{"compound": "CuTaS2", "space_group": "P63mc", "method": "r2SCAN", "states at the Fermi level [per eV per atom]": 0.022}
{"compound": "MnZrTiSe4", "space_group": "Cm", "method": "r2SCAN", "states at the Fermi level [per eV per atom]": 0.26}
{"compound": "HoCuAs2", "space_group": "P4/nmm", "method": "r2SCAN", "states at the Fermi level [per eV per atom]": 0.19}
{"compound": "Ni9IrPt2", "space_group": "P4/mmm", "method": "r2SCAN", "states at the Fermi level [per eV per atom]": 1.20}
{"compound": "Ta2MoTe2S4", "space_group": "P3m1", "method": "r²SCAN+rVV10", "states at the Fermi level [per eV per atom]": 0.58}
{"compound": "Y6NSe3S2", "space_group": "C2/m", "method": "r2SCAN", "states at the Fermi level [per eV per atom]": 0.31}
{"compound": "Ca3In4Ge2", "space_group": "P-62m", "method": "r2SCAN", "states at the Fermi level [per eV per atom]": 0.38}
{"compound": "LiTaH4", "space_group": "P4/mmm", "method": "r2SCAN", "states at the Fermi level [per eV per atom]": 0.057}
{"compound": "Y3CoAl", "space_group": "C2/m", "method": "r2SCAN", "states at the Fermi level [per eV per atom]": 0.67}
{"compound": "Ti8WSb2", "space_group": "Immm", "method": "r2SCAN", "states at the Fermi level [per eV per atom]": 0.62}
{"compound": "GdCo2SiC", "space_group": "Cmcm", "method": "r2SCAN", "states at the Fermi level [per eV per atom]": 0.31}
{"compound": "CuNiIO6", "space_group": "P42nm", "method": "r2SCAN", "states at the Fermi level [per eV per atom]": 0.039}